First-principles data

Zr2VAg in P4/mmm | r2SCAN meta-GGA | interband part of Im ε(ω) at a photon energy of 3 eV 18 | interband part of Im ε(ω) at a photon energy of 5 eV 7.9